Computed values

Compound; Space group; Functional; Remark; Result
Zr6Li10S17; C2/m, monoclinic; r2SCAN; -; "electronic permittivity 7.22; lowest optical vibration at Γ 36 cm⁻¹; highest vibration at Γ, with the longitudinal shift 433 cm⁻¹; mean frequency of the polar vibrations 75 cm⁻¹"
Co2MgNa4O7; C2, monoclinic; r2SCAN+U; -; "density 3.00 g/cm³; energy above competing phases 121 meV/atom"
Ca2RhO4; Pbam; r2SCAN; the magnetic order is undecided; "largest atomic moment 0.53 μB; magnetisation 0.14 T; size of the spin polarisation at Fermi level 100 %; lead of parallel spins over the best other order 0.0 meV per magnetic atom"
CoBeF5; P4/n, tetragonal; r2SCAN; -; volume 10.6 Å³/atom